Simulation summary

Compound  Symmetry  Theory  Result
VReB3  No. 63  PBE  unit cell volume (Z = 4) 175.6 Å³
Na3RhH6  No. 62  r2SCAN  unit cell volume (40 atoms) 458.8 Å³